Computed values

CsTl2(CO3)2 in P-1 was studied in r²SCAN, where its Vzz at the C nucleus equals 2.79 ×10²¹ V/m² and its asymmetry parameter of the electric field gradient at C equals 0.40.
Within r²SCAN, CsCl-type YTl (nonmagnetic calculation) is found to have a computed E_gap of 0.00 eV.
a (113)-oriented TiGeSi surface in Fdd2 was studied in the study of adsorption in HSE06+D4 (starting from r²SCAN's structures) (remark: on one of two sides that nearly tie), where its H* adsorption energy ΔE_ads (hybrid DFT, HSE06+D4) equals -0.307 eV.
Within r²SCAN, Sm2Be2GeO7 in P-421m (at 600 K) is found to have a median mean free path Λ of thermal energy carriers of 45 nm, a median group velocity vg of the heat carriers of 3.5 km/s and a median relaxation time τ of the heat carriers of 9.7 ps.
RbTlF2 in Pmc21 was studied in r²SCAN, where its mean Bader effective charge QB of Rb equals 0.88 e, its mean Bader effective charge QB of Tl equals 0.80 e and its mean Bader effective charge QB of F equals -0.84 e.
Na2AgCl3 in Immm was studied in PBEsol+D3(BJ), where its V/N equals 20.2 Å³ per atom.
Ba3In2TeO9 in Immm was studied in r²SCAN shifted to the HSE06 gap, where its computed onset energy in excess of the band gap Eg equals 0.83 eV, its photon energy hν at the 10 per micron onset of direct absorption equals 4.62 eV, its absorption coefficient at 589 nm from direct transitions equals 0.00 per μm and its maximum theoretical PV efficiency for a 0.5-micrometer-thick absorber (direct absorption only) equals 8.1 %.
Within HSE, an Al-for-Si substitution in 8H-SiC (on the 2b lattice site, (x, y, z) = (1/3, 2/3, 0.75)) (remark: further charges may be stable) is found to have a charge-state transition level (0/-) referenced to the VBM of 0.44 eV and a charge-state transition level (0/-) under the CBM of 2.22 eV. In experiments on SiC (6H, P63mc), the defect level above the valence band is 0.257 eV (for Al, acceptor, optical ionisation energy) and the defect level above the valence band is 0.239 eV (for Al, acceptor).
CaNi4P3 in P4/mmm was studied in r²SCAN, where its orbital-resolved DOS at EF for Ca 3d (eV⁻¹ per Ca atom) equals 0.32, its orbital-resolved DOS at EF for Ni 3d (eV⁻¹ per Ni atom) equals 0.72 and its orbital-resolved DOS at EF for P 3p (eV⁻¹ per P atom) equals 0.36.
Within PET-OMat-S (machine-learned potential), Sc5Co4Fe in P4/mmm is found to have a V/N of 15.2 Å³ per atom.
Pd6Sn2Se in P-62m was studied in r²SCAN, where its Vzz at the Sn nucleus equals 16.8 ×10²¹ V/m², its asymmetry parameter of the electric field gradient at Sn equals 0.00, its Vzz at the Se nucleus equals -5.91 ×10²¹ V/m² and its asymmetry parameter of the electric field gradient at Se equals 0.00.
The (0001) surface of NaDySe2 in R-3m (ending in half a plane of Na over Se, from the bulk band edges) was studied in HSE (remark: 4f levels left out), where its surface EA equals 0.97 eV.
Ca2Ni3RhSb4 in P-4m2 was studied in r²SCAN, where its real part of the dielectric function at 633 nm equals -3.2 and its imaginary part of the dielectric function at 633 nm equals 11.
Within Boltzmann equation in r²SCAN+U, Mg4VO5 in I4/mmm (temperature: 300) (remark: without scattering by spins) is found to have a κl,avg at T = 300 K from r²SCAN+U of 32.4 W m-1 K-1, a lattice thermal conductivity along the least conductive direction at 300 K (BTE, r2SCAN+U) of 23.78 W m-1 K-1 and a ratio of κph along the most conductive direction to that along the least conductive (300 K, Boltzmann equation, r²SCAN+U) of 1.54.
Within r²SCAN+rVV10, monolayer WSSe (Se side down) on IrO2(110) is found to have an unrelaxed separation energy per unit area of 0.627 J/m2, a monolayer–substrate separation of 2.168 Å, a contact work function of 6.057 eV and a change in vacuum level upon adsorption of the 2D material of -0.191 eV.
HgSe in P42/mnm was studied in r²SCAN+rVV10, where its Vzz at the Se nucleus equals -8.04 ×10²¹ V/m² and its asymmetry parameter of the electric field gradient at Se equals 0.57.